DFT results

We ran r2SCAN with HSE06 band edges on Au vacancy in Au2O3 (Fdd2) (remark: further charges may be stable) and found that its unpaired-electron count n_unp at a net charge of +1 is 2, its unpaired-electron count n_unp at a net charge of 0 is 1 and its unpaired-electron count n_unp at a net charge of -2 is 1.

We ran r2SCAN with HSE06 band edges on a Ti monovacancy (VTi) in TiSr6O8 (Fm-3m) and found that its unpaired-electron count n_unp at a net charge of +1 is 1, its unpaired-electron count n_unp at a net charge of 0 is 0.00, its unpaired-electron count n_unp at a net charge of -2 is 2, its unpaired-electron count n_unp at a net charge of -3 is 1 and its unpaired-electron count n_unp at a net charge of -4 is 0.00.

We ran r2SCAN+rVV10 with HSE06 band edges on Li on Cd's site in MgCdSe2 (P-4m2) (remark: further charges may be stable) and found that its unpaired-electron count n_unp at a net charge of 0 is 1 and its unpaired-electron count n_unp at a net charge of -1 is 0.00.

When B vacancy in CuBO2 (I-42d) is calculated with r2SCAN with HSE06 band edges, the unpaired-electron count n_unp at a net charge of -2 is 1 and the unpaired-electron count n_unp at a net charge of -3 is 0.00.

We ran r2SCAN with HSE06 band edges on a Hf monovacancy (VHf) in Hf2CN4 (P-3m1) and found that its unpaired-electron count n_unp at a net charge of +4 is 0.00, its unpaired-electron count n_unp at a net charge of +2 is 0.00, its unpaired-electron count n_unp at a net charge of -2 is 0.00, its unpaired-electron count n_unp at a net charge of -3 is 1 and its unpaired-electron count n_unp at a net charge of -4 is 0.00.

We ran r2SCAN with HSE06 band edges on F on O's site in NaPr(SeO4)2 (P-1) (site 2i at 0.44 0.41 0.18) and found that its unpaired-electron count n_unp at a net charge of +1 is 0.00, its unpaired-electron count n_unp at a net charge of 0 is 1 and its unpaired-electron count n_unp at a net charge of -1 is 0.00.

We ran r2SCAN with HSE06 band edges on Li on Zn's site in ZnInGaO4 (R3m) and found that its unpaired-electron count n_unp at a net charge of +2 is 1, its unpaired-electron count n_unp at a net charge of +1 is 0.00, its unpaired-electron count n_unp at a net charge of 0 is 1 and its unpaired-electron count n_unp at a net charge of -1 is 0.00.

We ran r2SCAN with HSE06 band edges on Nb on Zr's site in Pb2ZrTiO6 (P4mm) (remark: further charges may be stable) and found that its unpaired-electron count n_unp at a net charge of +1 is 0.00 and its unpaired-electron count n_unp at a net charge of 0 is 1.

When a Na-on-Ca substitution (NaCa) in cubic dicalcium germanide is calculated with r2SCAN with HSE06 band edges (remark: further charges may be stable), the unpaired-electron count n_unp at a net charge of 0 is 1 and the unpaired-electron count n_unp at a net charge of -1 is 0.00.

We ran r2SCAN with HSE06 band edges on an Al monovacancy (VAl) in theta-alumina (C2/m) (lattice site 4i, frac. coords [0.09, 0, 0.3]) and found that its unpaired-electron count n_unp at a net charge of -2 is 1 and its unpaired-electron count n_unp at a net charge of -3 is 0.00.

We ran r2SCAN with HSE06 band edges on a N-on-O substitution (NO) in rhombohedral lanthanum oxyfluoride and found that its unpaired-electron count n_unp at a net charge of +3 is 2, its unpaired-electron count n_unp at a net charge of +2 is 1, its unpaired-electron count n_unp at a net charge of +1 is 0.00, its unpaired-electron count n_unp at a net charge of 0 is 1 and its unpaired-electron count n_unp at a net charge of -1 is 0.00.

When an O monovacancy (VO) in Al2Ba2O5 (Imma) (4c site (0.25, 0.25, 0.25)) is calculated with r2SCAN with HSE06 band edges (remark: further charges may be stable; The perfect crystal gains by a distortion that a defect or a carrier set off in another calculation, so it is probably unstable at 0 K, and these numbers are for the undistorted form; From another starting structure this defect rearranged the whole cell, so a lower form exists, its energies are upper limits, and its levels may be wrong), the unpaired-electron count n_unp at a net charge of +2 is 0.00, the unpaired-electron count n_unp at a net charge of +1 is 1 and the unpaired-electron count n_unp at a net charge of 0 is 0.00.